| Compound | Space group | System | Method | Remark | Result |
|---|---|---|---|---|---|
| CuPdP2O7 | C2/c | at 600 K | DFT (r2SCAN) | - | third-order force as a percentage of the second-order force for classical thermal displacements 18; Γ_4ph as a percentage of Γ_total for heat-carrying phonons 34; off-diagonal contribution to lattice thermal conductivity in percent 22 |
| PtNi | P2, #3 | - | DFT (r2SCAN) | - | bare plasma frequency ωpl 4.42 eV; r.m.s. Fermi speed 3.42 ×10⁵ m/s; ρλ 10.5 ×10⁻¹⁶ Ω m²; lowest Drude plasma frequency 3.98 eV; maximum Drude plasma frequency 4.82 eV; resistivity × MFP along the best axis 9.90 ×10⁻¹⁶ Ω m² |
| Hf3Sc5As8 | R-3m, #166 | - | N12 | - | electronic density of states near the Fermi level (within about 0.4 eV) 0.349 states/eV per atom |
| AgSrP(0001) slab | P6_3/mmc, #194 | top layer a half layer of Sr, then AgP, from the bulk band edges | DFT (r2SCAN) | The ionisation energy lies outside the usual range, so it may be wrong | VBM depth below vacuum 1.38 eV |
| half-Heusler RhThSb | - | - | r²SCAN+rVV10 | - | mass per unit volume 10.18 g/cm3; decomposition energy ΔEd (compound minus competing phases) -100 meV per atom; E_coh per atom 6.15 eV atom⁻¹ |
| NiFeZr2 | Amm2, #38 | - | DFT (r2SCAN) | - | net magnetization 0.27 μB/atom |
| Ag3Ba4Te | Pm, #6 | - | DFT (r2SCAN) | - | principal EFG component Vzz at the Te site -2.51 ×10²¹ V/m²; asymmetry parameter η of the Te EFG tensor 0.19 |
| Sn4Ru6Pd | P3m1, #156 | - | PBEsol+DMFT | - | highest long-lived on-site d-electron moment in the paramagnetic (PM) phase 0.709 μB; largest instantaneous d-shell magnetic moment 1.698 μB; effective mass enhancement 1.495 |
| AlZnMgCuS4 | I-4, #82 | - | LMBJ | doubtful | direction-averaged hole mass mh (harmonic mean) 2.555 m0 |
| strontium phosphide | Ia-3, #206 | T = 300 K | r²SCAN+rVV10 | - | cutoff frequency for 90% of the phonon heat transport 76 1/cm |
| Cs2RuO4 | Pnma | - | DFT (r2SCAN) | - | maximum local magnetic moment 0.79 μB; μ0M 0.00 T; FM stabilisation energy against the most favourable competing order -3 meV per magnetic atom |
| AlB4P4Sb | I-4, #82 | - | PET-OMat-S (machine-learned potential) | - | cell volume per atom 14.5 A^3/atom |